zinc blende GaN (F-43m)
functional: r2SCAN meta-GGA
cell volume: 90.96 Å³
number of atoms in the cell: 8
volume per atom: 11.37 Å³

ScY2AlO6 (R3)
functional: WC
unit cell volume (hexagonal axes): 360.9 Å³
number of formula units Z: 3

Sc3InAl2N6 (Cm)
functional: DFT (PBEsol)
unit cell volume (Z = 2): 312.3 Å³

Bi2Te2Se (C2/m)
functional: rev-vdW-DF2
cell volume (Z = 2): 328.4 Å³
volume per atom: 32.84 Å³

Hf4Te3SH4Br4 (R3m)
functional: PET-OMat-S+D3(BJ) (machine-learned potential)
volume of the conventional unit cell (hexagonal axes, 48 atoms): 937.3 Å³

BaSmCuO2(BO3) (P4bm)
functional: r2SCAN+U
volume of the unit cell: 224.8 Å³
number of formula units Z: 2
volume per atom: 12.49 Å³

TiGe2TeF6 (P1)
functional: r2SCAN+D4
unit cell volume (10 atoms): 187.2 Å³

wolframite-type ScNbO4 (P2/c)
functional: HSE06 hybrid DFT
unit cell volume (Z = 2): 138.7 Å³

C6N4 (P21/c)
functional: r2SCAN+D4
conventional cell volume (Z = 2): 304.4 Å³

MgSc2S4 (Fd-3m)
functional: r2SCAN meta-GGA
conventional cell volume (56 atoms): 1212 Å³

HgS (P63mc)
functional: r2SCAN meta-GGA
cell volume: 521.2 Å³
number of formula units Z: 10
volume per atom: 26.06 Å³

C15 LaRh2 (Fd-3m)
functional: r2SCAN+D3
cell volume V (Z = 8): 440.6 Å³

Mg2Hg2Se3Te (R3m)
functional: PET-OMat-S (machine-learned potential)
unit-cell volume (hexagonal axes, 24 atoms): 727.5 Å³

Nb10PtAu (P-1)
functional: SevenNet-0 (machine-learned potential)
unit cell volume (Z = 1): 217.0 Å³

HfPb (Pm-3m)
functional: DFT (PBE)
unit cell volume (2 atoms): 47.66 Å³

SiC7 (P-6m2)
functional: PBE+D3(BJ)
cell volume V (8 atoms): 82.30 Å³

Mg4GaBi (R-3m)
functional: PET-MAD-S 1.6 (machine-learned potential)
conventional cell volume (hexagonal axes, 18 atoms): 450.2 Å³

Li3MgPt4Zn4 (Cm)
functional: PET-OMat-S (machine-learned potential)
cell volume: 345.9 Å³
number of atoms in the cell: 24
volume per atom: 14.41 Å³

Nb2Ru6B (Fm-3m)
functional: HSE06 hybrid DFT
cell volume (36 atoms): 484.9 Å³

SrCaSmBiO6 (Pc)
functional: r2SCAN+rVV10
volume of the conventional unit cell (Z = 2): 287.6 Å³

Mg13In3 (Amm2)
functional: r2SCAN meta-GGA
conventional cell volume: 726.1 Å³
number of formula units Z: 2
volume per atom: 22.69 Å³

AuAg2CuIn (R3m)
functional: PET-MAD-S 1.6 (machine-learned potential)
cell volume V (hexagonal axes): 263.2 Å³
number of atoms in the cell: 15

Ag2Zn2AlGaTe6 (P1)
functional: BEEF-vdW
unit cell volume: 380.5 Å³
number of atoms in the cell: 12
volume per atom: 31.71 Å³

PtPd4Bi (C2/m)
functional: r2SCAN meta-GGA
cell volume: 197.4 Å³
number of atoms in the cell: 12